Simulation summary

Within SCAN, V2N (P42/mnm) is found to have a unit cell volume (6 atoms) of 63.24 Å³.

Within MS-B86bl, epsilon-Mn4N is found to have a unit cell volume of 62.05 Å³ and a number of formula units Z of 1.

RbBC7 (Amm2) was studied in DFT (PBEsol), where its unit cell volume (Z = 2) equals 247.8 Å³.

LaCu2Zn3 (P6/mmm) was studied in DFT (r2SCAN), where its unit cell volume equals 100.9 Å³, its number of formula units Z equals 1 and its volume per atom equals 16.81 Å³.

Within r2SCAN+rVV10, WSTe (P2/m) is found to have a unit cell volume (Z = 2) of 128.1 Å³.

Within r2SCAN+rVV10, La4H9 (P4/mmm) is found to have a unit cell volume (13 atoms) of 177.6 Å³.

HfZrC2 (P4/mmm) was studied in DFT (LDA), where its unit cell volume equals 49.08 Å³ and its number of formula units Z equals 1.

YPtSi (P-62m) was studied in DFT (r2SCAN), where its unit cell volume equals 168.4 Å³ and its number of formula units Z equals 3.

ScGa3C (Pm-3m) was studied in SCAN, where its unit cell volume (5 atoms) equals 80.73 Å³ and its volume per atom equals 16.15 Å³.

Within SevenNet-0 (machine-learned potential), Ti2Ni (Cmcm) is found to have a unit cell volume (24 atoms) of 357.4 Å³.

Within SOGGA, ordered CdS0.2Se0.6Te0.2 (I4mm) is found to have a unit cell volume (20 atoms) of 452.9 Å³.

Within r2SCAN+rVV10, olivine-type Mg2SiSe4 is found to have a unit cell volume (Z = 4) of 647.1 Å³ and a volume per atom of 23.11 Å³.